According to a fit to the RPA's screening (on r²SCAN's bands), lithium aluminum ditelluride (I$\bar{4}$2d) has an inverse screening length of 1.11 Å⁻¹.
According to a fit to the RPA's screening (on r²SCAN's bands), GaLa$_{2}$O$_{6}$Sc (P2$_{1}$/c) has an inverse screening length of 1.46 Å⁻¹.
At the a fit to the RPA's screening (on r²SCAN's bands) level, tetragonal hafnium(IV) oxide shows an inverse screening length of 1.52 Å⁻¹.
At the a fit to the RPA's screening (on r²SCAN's bands) level, BS$_{2}$Tl (R$\bar{3}$m) shows an inverse screening length of 1.25 Å⁻¹.
According to a fit to the RPA's screening (on r²SCAN's bands), AgTe$_{2}$Tl$_{3}$ (P2$_{1}$/c) has an inverse screening length of 1.17 Å⁻¹.